DFT results

When PbFe2SnO6 (R3) is calculated with PBEsol, the conventional cell volume (hexagonal axes, Z = 3) is 354.2 Å³. When Ni3Pd (Pmm2) is calculated with PET-OMat-S (machine-learned potential), the conventional cell volume is 48.33 Å³ and the number of atoms in the cell is 4. When Ra6VO8 (Fm-3m) is calculated with r2SCAN, the conventional cell volume (Z = 4) is 1312 Å³. When L12 Cu3Ag is calculated with PBEsol, the conventional cell volume is 50.85 Å³ and the number of atoms in the cell is 4. We ran r2SCAN on ZnBe3Te4 (I-42m) and found that its conventional cell volume is 385.1 Å³ and its number of atoms in the cell is 16. When Fe3Pd4Cu (P4/mmm) is calculated with r2SCAN, the conventional cell volume (Z = 1) is 108.7 Å³. When Mg2HfNi (Cmcm) is calculated with r2SCAN, the conventional cell volume (Z = 4) is 306.9 Å³. We ran r²SCAN+U on CsTlCu2O2 (Pmn21) and found that its conventional cell volume is 269.6 Å³ and its number of atoms in the cell is 12.